{"formula": "BaZnOTe", "sg": "#186", "xc": "r2SCAN+D3(BJ)", "volume of the conventional unit cell [Å³]": 203.6, "number of formula units Z": 2}
{"formula": "scandium arsenate", "sg": "#82", "xc": "revPBE+D3(BJ)-ATM", "volume of the conventional unit cell (12 atoms) [Å³]": 244.5, "volume per atom [Å³]": 20.38}